DFT results

rhombohedral ZnPdO$_2$ (R$\bar{3}$m, rhombohedral), under +5.4% shear between [1$\bar{1}$00] and [0001]
functional: LDA
D(E) averaged from about 0.2 eV below to about 0.2 eV above E$_F$: 0.687 states/eV per atom
⟨v$_F$⟩: 3.706 10⁵ m/s

orthorhombic CoLaH$_5$ (Immm, orthorhombic), at a pressure of 8 GPa
functional: HSEsol
remark: doubtful: the k-mesh, or the interpolation on it, may be too coarse
D(E) averaged from about 0.2 eV below to about 0.2 eV above E$_F$: 0.052 states/eV per atom

orthorhombic Ti$_2$ZrC (Cmmm, orthorhombic)
functional: r²SCAN
D(E) averaged from about 0.2 eV below to about 0.2 eV above E$_F$: 0.779 states/eV per atom
⟨v$_F$⟩: 2.998 10⁵ m/s

tetragonal USbTe (I4/mmm, tetragonal)
functional: PBEsol
D(E) averaged from about 0.2 eV below to about 0.2 eV above E$_F$: 2.612 states/eV per atom
spin polarization P close to the Fermi level: 88.88 %
Voigt–Reuss–Hill shear modulus: 39.04 GPa
VRH-averaged elastic modulus E: 99.64 GPa
single-crystal elastic constant C11: 121.8 GPa
single-crystal elastic constant C12: 78.58 GPa

Pt2Pd7 (P-62m), (10-10) surface, 6.6 Å film
functional: PBEsol
D(E) averaged from about 0.2 eV below to about 0.2 eV above E$_F$: 2.181 states/eV per atom

9R Li (R$\bar{3}$m, rhombohedral)
functional: r2SCAN-L
D(E) averaged from about 0.2 eV below to about 0.2 eV above E$_F$: 0.472 states/eV per atom
⟨v$_F$⟩: 7.841 10⁵ m/s
ΔE vs. BCC: -20.01 meV/atom

orthorhombic VZr$_2$B$_4$ (Immm, orthorhombic), constrained to the Ta$_2$VB$_4$ lattice
functional: SOGGA
D(E) averaged from about 0.2 eV below to about 0.2 eV above E$_F$: 0.354 states/eV per atom

monoclinic TlNaAs (C2/m, monoclinic)
functional: PBEsol
D(E) averaged from about 0.2 eV below to about 0.2 eV above E$_F$: 0.353 states/eV per atom

tetragonal Ni$_2$CoW (I4/mmm, tetragonal)
functional: LDA
D(E) averaged from about 0.2 eV below to about 0.2 eV above E$_F$: 0.762 states/eV per atom
⟨v$_F$⟩: 2.771 10⁵ m/s

hexagonal RuZrTi$_2$N$_4$ (P$\bar{6}$m2, hexagonal)
functional: optB88-vdW
D(E) averaged from about 0.2 eV below to about 0.2 eV above E$_F$: 0.691 states/eV per atom

rhombohedral InFe$_3$Mg$_2$ (R$\bar{3}$m, rhombohedral)
functional: BLYP
D(E) averaged from about 0.2 eV below to about 0.2 eV above E$_F$: 0.842 states/eV per atom
spin polarization P close to the Fermi level: -47.59 %
maximum local spin moment: 2.259 μB

tetragonal Al$_2$PtNb (P4/mmm, tetragonal), +1.5% axial strain along [001] at fixed cross-section
functional: SCAN
remark: doubtful: it relaxed to a cell whose proportions differ from the given one's by over 8%
D(E) averaged from about 0.2 eV below to about 0.2 eV above E$_F$: 0.423 states/eV per atom
⟨v$_F$⟩: 5.311 10⁵ m/s
elastic strain energy: 2.488 meV/atom
applied uniaxial stress (σ > 0 for tension): 3.274 GPa

tetragonal Sc$_2$Ba$_2$Sb$_2$P (I4/mmm, tetragonal), (100) slab, 12.3 Å thick layer
functional: r2SCAN+SOC
D(E) averaged from about 0.2 eV below to about 0.2 eV above E$_F$: 0.595 states/eV per atom

ZnPtPd2 (P4/mmm)
functional: LDA
D(E) averaged from about 0.2 eV below to about 0.2 eV above E$_F$: 0.922 states/eV per atom

cubic Laves phase Cr$_2$Nb, at a pressure of 1.5 GPa
functional: mBEEF
D(E) averaged from about 0.2 eV below to about 0.2 eV above E$_F$: 1.073 states/eV per atom

tetragonal ZnFe$_6$Ge (P4/mmm, tetragonal), ε$_{biax}$ = +1.6% in the (001) plane, all other strains zero
functional: AM05
D(E) averaged from about 0.2 eV below to about 0.2 eV above E$_F$: 0.498 states/eV per atom
spin polarization P close to the Fermi level: -49.29 %
maximum local spin moment: 2.473 μB

TaCoNi2 (Amm2), +1.5% biaxial strain in the (001) plane
functional: r²SCAN
D(E) averaged from about 0.2 eV below to about 0.2 eV above E$_F$: 0.403 states/eV per atom
elastic strain energy: 7.188 meV/atom
mean in-plane stress σ$_∥$ (positive = tensile): 6.387 GPa

VPt7 (Fm-3m)
functional: LDA
D(E) averaged from about 0.2 eV below to about 0.2 eV above E$_F$: 1.454 states/eV per atom
spin polarization P close to the Fermi level: 27.26 %
maximum local spin moment: 1.097 μB

tetragonal NbTiN$_2$ (P4/mmm, tetragonal)
functional: LAK
D(E) averaged from about 0.2 eV below to about 0.2 eV above E$_F$: 0.461 states/eV per atom
⟨v$_F$⟩: 7.951 10⁵ m/s

orthorhombic AuBa$_3$ (Cmcm, orthorhombic)
functional: HSE06
D(E) averaged from about 0.2 eV below to about 0.2 eV above E$_F$: 1.092 states/eV per atom

monoclinic Mo$_2$H (C2/m, monoclinic)
functional: HSEsol
D(E) averaged from about 0.2 eV below to about 0.2 eV above E$_F$: 0.502 states/eV per atom
⟨v$_F$⟩: 6.577 10⁵ m/s

orthorhombic PdNb (Pmma, orthorhombic)
functional: rev-vdW-DF2
D(E) averaged from about 0.2 eV below to about 0.2 eV above E$_F$: 0.956 states/eV per atom
⟨v$_F$⟩: 3.751 10⁵ m/s

tetragonal TaGeAs (P4/nmm, tetragonal)
functional: vdW-DF3-opt2
D(E) averaged from about 0.2 eV below to about 0.2 eV above E$_F$: 0.279 states/eV per atom

orthorhombic PtCa$_2$P (Amm2, orthorhombic)
functional: PBEsol
D(E) averaged from about 0.2 eV below to about 0.2 eV above E$_F$: 0.587 states/eV per atom
⟨v$_F$⟩: 2.958 10⁵ m/s
Voigt–Reuss–Hill shear modulus: 29.52 GPa
VRH-averaged elastic modulus E: 76.56 GPa
unscreened plasma energy averaged over polarisation directions: 2.785 eV
orientationally averaged ρλ figure of merit: 24.47 10⁻¹⁶ Ω m²

MgZn2Sn2Se5 (R3m)
functional: PBEsol
D(E) averaged from about 0.2 eV below to about 0.2 eV above E$_F$: 0.108 states/eV per atom

tetragonal PbGeO$_4$ (I$\bar{4}$m2, tetragonal)
functional: PBEsol
D(E) averaged from about 0.2 eV below to about 0.2 eV above E$_F$: 0.114 states/eV per atom
Voigt–Reuss–Hill shear modulus: 35.70 GPa
VRH-averaged elastic modulus E: 98.41 GPa
single-crystal elastic constant C11: 197.0 GPa
single-crystal elastic constant C12: 81.15 GPa
single-crystal elastic constant C13: 116.2 GPa

cubic AlCu (Pm$\bar{3}$m, cubic), biaxial ε$_∥$ = +1.6%, (001) plane
functional: rSCAN
D(E) averaged from about 0.2 eV below to about 0.2 eV above E$_F$: 0.274 states/eV per atom
⟨v$_F$⟩: 9.221 10⁵ m/s
mean in-plane stress σ$_∥$ (positive = tensile): -1.952 GPa

cubic PdPt$_3$ (Pm$\bar{3}$m, cubic), constrained to the Pt$_3$Ag lattice
functional: BEEF-vdW
D(E) averaged from about 0.2 eV below to about 0.2 eV above E$_F$: 2.027 states/eV per atom
unscreened plasma energy averaged over polarisation directions: 6.892 eV
orientationally averaged ρλ figure of merit: 4.643 10⁻¹⁶ Ω m²

corundum-type V2O3 (R-3c)
functional: r²SCAN
D(E) averaged from about 0.2 eV below to about 0.2 eV above E$_F$: 0.511 states/eV per atom
spin polarization P close to the Fermi level: 100 %
maximum local spin moment: 1.903 μB
lab value: ordered moment = 1.2 μB (for V)

Ta2Mo2CN (P-3m1)
functional: HSE06
D(E) averaged from about 0.2 eV below to about 0.2 eV above E$_F$: 0.447 states/eV per atom

tetragonal Sn$_2$CoNiSr (P4/nmm, tetragonal), ε$_{biax}$ = +1% in the (001) plane, all other strains zero
functional: r²SCAN
D(E) averaged from about 0.2 eV below to about 0.2 eV above E$_F$: 0.849 states/eV per atom
elastic strain energy: 1.978 meV/atom
mean in-plane stress σ$_∥$ (positive = tensile): 1.730 GPa

trigonal SnCdS (P3m1, trigonal), biaxial ε$_∥$ = +1.2%, (0001) plane
functional: LDA
D(E) averaged from about 0.2 eV below to about 0.2 eV above E$_F$: 0.324 states/eV per atom
⟨v$_F$⟩: 6.942 10⁵ m/s